Computed values

formula & space group & functional & atomic volume [Å3/atom] \\
\hline
TiPo3O8 & Ia-3 & HSE06 & 13.4 \\